DFT results

Crystal & Space group & Method & EFG tensor eigenvalue V$_{zz}$ for Sr [×10²¹ V/m²] & η$_{Q}$(Sr) & Magnitude of the Sr quadrupole coupling constant [MHz] & Highest zero-field quadrupole resonance frequency of the Sr nuclei [MHz] & EFG tensor eigenvalue V$_{zz}$ for Zr [×10²¹ V/m²] & η$_{Q}$(Zr) \\
\hline
Sr$_{2}$ZrPd$_{3}$Sb$_{4}$ & P-4m2 & r2SCAN & 1.26 & 0.58 & 9.28 & 1.50 & 1.95 & 0.00 \\